{"compound": "intermetallic U₂Ru₃Al", "space_group": "#194", "method": "PBEsol+SOC", "density of states within about 0.4 eV of the Fermi energy [states/eV per atom]": 1.656}
{"compound": "kotulskite (PdTe)", "space_group": "P63/mmc", "system": "Br substituting for Te, 1 in 16", "method": "r2SCAN+rVV10", "density of states within about 0.4 eV of the Fermi energy [states/eV per atom]": 0.519}
{"compound": "Sc4FeCo3", "space_group": "I4/mmm", "method": "AM05", "density of states within about 0.4 eV of the Fermi energy [states/eV per atom]": 0.885}
{"compound": "CaNi2Cu4", "space_group": "I4/mmm", "system": "Au substituting for Ni, 1 in 8", "method": "HSE06", "density of states within about 0.4 eV of the Fermi energy [states/eV per atom]": 0.321}
{"compound": "Sc3NiGa3Ge2", "space_group": "P31m", "system": "Pb substituting for Ge, 1 in 6", "method": "r2SCAN-L", "density of states within about 0.4 eV of the Fermi energy [states/eV per atom]": 0.495}
{"compound": "Hf3Co3Ga", "space_group": "Cmcm", "system": "neutral Co vacancy (9-fold site), 42-atom cell", "method": "r²SCAN", "density of states within about 0.4 eV of the Fermi energy [states/eV per atom]": 0.786}
{"compound": "intermetallic Nb₂Mn₃Pd", "space_group": "#194", "system": "Pd-site Li (Li_{Pd}), 1 out of 6", "method": "r²SCAN", "remark": "doubtful: the average over energy may be far from the value at the Fermi level itself, and can even change the other way", "density of states within about 0.4 eV of the Fermi energy [states/eV per atom]": 0.869}
{"compound": "SnGe₇ (tin germanide)", "space_group": "#146", "method": "LDA", "density of states within about 0.4 eV of the Fermi energy [states/eV per atom]": 0.247}
{"compound": "intermetallic Cu₃Al", "space_group": "#156", "system": "Al-site Ga (Ga_{Al}) (site 1 of 2), Ga doping level: 12.5%", "method": "HSE12s", "remark": "doubtful: the k-mesh, or the interpolation on it, may be too coarse", "density of states within about 0.4 eV of the Fermi energy [states/eV per atom]": 0.222}
{"compound": "MoCo3SiGe3", "space_group": "P1", "method": "WC", "density of states within about 0.4 eV of the Fermi energy [states/eV per atom]": 0.845}
{"compound": "Ag5Cu4", "space_group": "P-3m1", "system": "neutral Ag vacancy (site 3 of 3), 36-atom cell", "method": "r²SCAN", "density of states within about 0.4 eV of the Fermi energy [states/eV per atom]": 0.279}
{"compound": "Mg7In", "space_group": "Fm-3m", "system": "Sn substituting for In, 1 in 8", "method": "optB88-vdW", "density of states within about 0.4 eV of the Fermi energy [states/eV per atom]": 0.390}
{"compound": "Pb₂AsI", "space_group": "#160", "system": "neutral As self-interstitial (Asᵢ), 28-atom simulation cell", "method": "r²SCAN", "density of states within about 0.4 eV of the Fermi energy [states/eV per atom]": 0.124}
{"compound": "Ti₃VC₃ (titanium vanadium carbide)", "space_group": "#63", "method": "HSEsol", "density of states within about 0.4 eV of the Fermi energy [states/eV per atom]": 0.305}
{"compound": "intermetallic Mg₂Rh₃In", "space_group": "#123", "system": "In-site Sn (Sn_{In}), 1 out of 4", "method": "LDA", "density of states within about 0.4 eV of the Fermi energy [states/eV per atom]": 0.469}
{"compound": "V₃S₂Te₄", "space_group": "#156", "system": "antiferromagnetic order between adjacent (11-20) planes", "method": "r2SCAN+rVV10", "density of states within about 0.4 eV of the Fermi energy [states/eV per atom]": 0.699, "largest atomic spin magnetic moment [μB]": 1.084}